First-principles data

| Crystal | Symmetry | Theory | Remark | Result | observed |
|---|---|---|---|---|---|
| MnTa2N4 | Fd-3m | r²SCAN | - | V/N 12.1 Å³/atom | - |
| mercury oxide (Hg₉O₂) | C2/m | r2SCAN+rVV10 | - | volumetric mass density 12.90 g/cm^3; E_hull (compound itself excluded from the hull) 45 meV per atom; cohesive energy of the solid 1.25 eV atom⁻¹; D(EF) 0.18 per eV per atom | - |
| AsGa₄P₂Sb | Pmm2 | GGA-PBEsol | doubtful | hole effective mass mh* harmonically averaged over directions 0.110 m0 | - |
| rock-salt GaN | Fm-3m | r2SCAN+rVV10 | - | conduction-band density of states effective mass 0.54 m0; lightest principal electron mass 0.25 m0; heaviest principal electron mass 0.25 m0; CB to CB+1 separation ΔE at the CBM k-point 5.00 eV; hole DOS mass 5.76 m0; lowest hole effective mass in any crystal direction 0.62 m0 | GaN (hexagonal, P63mc): hole mass 0.8 m_e (300 K); GaN (phase not stated): electron mass 0.2 m_e (weighted average over directions) |